Simulation summary

Task: estimate the r²SCAN result for Gd2VO2Se2 in R-3m.
Answer: density 7.21 g/cc, decomposition energy ΔEd (compound minus competing phases) 25 meV atom⁻¹ and atomization energy per atom 6.01 eV atom⁻¹